Zn₄Er₈Ba₅O₂₁ (I4/m); r2SCAN meta-GGA; elastic modulus c16 7.1 GPa
SnHgSe (Cmcm); r2SCAN+rVV10; elastic modulus c44 5.2 GPa; elastic modulus c55 12.9 GPa; elastic modulus c66 25.5 GPa
SrCuSe₂O₆ (C2/c); r2SCAN meta-GGA; elastic modulus c44 44.0 GPa; elastic modulus c55 21.1 GPa; elastic modulus c66 15.6 GPa; elastic modulus c15 -8.6 GPa; elastic modulus c25 -10.5 GPa; elastic modulus c35 -14.1 GPa
thallium zinc phosphate (TlZnPO₄) (P2₁); r2SCAN meta-GGA; elastic modulus c44 24.0 GPa; elastic modulus c55 20.3 GPa; elastic modulus c66 16.4 GPa; elastic modulus c15 -3.1 GPa; elastic modulus c25 4.8 GPa; elastic modulus c35 -4.0 GPa
PtGeSi (P2₁/c); r2SCAN meta-GGA; elastic modulus c46 -10.7 GPa
Bi₂Ba₅O₁₀ (Cc); r2SCAN meta-GGA; elastic modulus c46 1.6 GPa
Ru₃Fe₃V₂ (R3m); r2SCAN meta-GGA; elastic modulus c11 384 GPa; elastic modulus c12 152 GPa; elastic modulus c13 149 GPa; elastic modulus c33 387 GPa; elastic modulus c44 109 GPa; elastic modulus c14 -5.4 GPa
Zn₂Co₃Y (P6/mmm); r2SCAN meta-GGA; elastic modulus c11 210 GPa; elastic modulus c12 97.1 GPa; elastic modulus c13 70.3 GPa; elastic modulus c33 246 GPa; elastic modulus c44 47.8 GPa